Computed values

compound; space group; method; result
Ni2AsTe; P-6m2; r²SCAN; "energy above the ground-state hull 87 meV/atom; atomisation energy per atom 3.80 eV/atom; density of states at the Fermi energy 0.61 per eV per atom; γ_bare 5.76 mJ/(mol K²); density 8.20 g/cm3; ΔHf (incl. SOC) -0.182 eV/atom"
ScNb2Pd9; P4/mmm; r²SCAN; "energy above the ground-state hull 60 meV/atom; atomisation energy per atom 5.02 eV/atom; density of states at the Fermi energy 0.64 per eV per atom; γ_bare 18.0 mJ/(mol K²); density 10.66 g/cm3"
Y2GaSn; Amm2; r²SCAN; "energy above the ground-state hull 12 meV/atom; atomisation energy per atom 4.41 eV/atom; density of states at the Fermi energy 0.64 per eV per atom; γ_bare 6.08 mJ/(mol K²); density 5.91 g/cm3; ΔHf (incl. SOC) -0.827 eV/atom"
MgInSn2; P4/mmm; r²SCAN; "energy above the ground-state hull 114 meV/atom; atomisation energy per atom 2.64 eV/atom; density of states at the Fermi energy 0.39 per eV per atom; γ_bare 3.72 mJ/(mol K²); density 6.16 g/cm3; ΔHf (incl. SOC) 0.019 eV/atom"
Cu2TiSb; P4/mmm; r²SCAN; "energy above the ground-state hull 120 meV/atom; atomisation energy per atom 3.92 eV/atom; density of states at the Fermi energy 0.42 per eV per atom; γ_bare 3.96 mJ/(mol K²); density 8.05 g/cm3; ΔHf (incl. SOC) -0.162 eV/atom"
LaZn9Ga3; C2/m; r²SCAN; "energy above the ground-state hull 85 meV/atom; atomisation energy per atom 2.15 eV/atom; density of states at the Fermi energy 0.24 per eV per atom; γ_bare 7.4 mJ/(mol K²); density 7.25 g/cm3"
Hf4FeRu3; Pmmm; r²SCAN; "energy above the ground-state hull 22 meV/atom; atomisation energy per atom 6.80 eV/atom; density of states at the Fermi energy 0.22 per eV per atom; γ_bare 4.16 mJ/(mol K²); density 13.46 g/cm3; ΔHf (incl. SOC) -0.685 eV/atom"
Ca3Zn4Al7; C2/m; r²SCAN; "energy above the ground-state hull 47 meV/atom; atomisation energy per atom 2.95 eV/atom; density of states at the Fermi energy 0.33 per eV per atom; γ_bare 11.1 mJ/(mol K²); density 3.55 g/cm3"
Zr4Ti2In3N3; C2/c; r²SCAN; "energy above the ground-state hull 24 meV/atom; atomisation energy per atom 5.67 eV/atom; density of states at the Fermi energy 0.44 per eV per atom; γ_bare 12.5 mJ/(mol K²); density 7.14 g/cm3"
La6FeGe2; P-62m; r²SCAN; "energy above the ground-state hull 51 meV/atom; atomisation energy per atom 4.47 eV/atom; density of states at the Fermi energy 0.75 per eV per atom; γ_bare 15.84 mJ/(mol K²); density 6.62 g/cm3"
Ta3GaB2; P6_3/mmc; r²SCAN; "energy above the ground-state hull 104 meV/atom; atomisation energy per atom 7.12 eV/atom; density of states at the Fermi energy 0.26 per eV per atom; γ_bare 3.66 mJ/(mol K²); density 12.57 g/cm3; ΔHf (incl. SOC) -0.608 eV/atom"
Tb3Co2Ge4; C2/m; r²SCAN; "energy above the ground-state hull 16 meV/atom; density of states at the Fermi energy 0.46 per eV per atom; γ_bare 9.72 mJ/(mol K²); density 8.65 g/cm3; net magnetic moment excluding 4f moments 0.00 μB per formula unit"
La2SbSe5; Pbam; r2SCAN+rVV10; "energy above the ground-state hull 8 meV/atom; atomisation energy per atom 4.68 eV/atom; density of states at the Fermi energy 0.27 per eV per atom; γ_bare 5.20 mJ/(mol K²); density 6.41 g/cm3; ΔHf (incl. SOC) -1.585 eV/atom"
Pd3Ga; I4/mcm; r²SCAN; "energy above the ground-state hull 15 meV/atom; atomisation energy per atom 4.28 eV/atom; density of states at the Fermi energy 0.50 per eV per atom; γ_bare 4.72 mJ/(mol K²); density 10.95 g/cm3"
La5AuGe2; I4/mcm; r²SCAN; "energy above the ground-state hull 63 meV/atom; atomisation energy per atom 4.60 eV/atom; density of states at the Fermi energy 0.64 per eV per atom; γ_bare 12.08 mJ/(mol K²); density 7.53 g/cm3; ΔHf (incl. SOC) -0.754 eV/atom"
CsPdTe; C2/m; r2SCAN+rVV10; "energy above the ground-state hull 16 meV/atom; atomisation energy per atom 3.38 eV/atom; density of states at the Fermi energy 0.32 per eV per atom; γ_bare 2.25 mJ/(mol K²); density 5.77 g/cm3; ΔHf (incl. SOC) -0.800 eV/atom"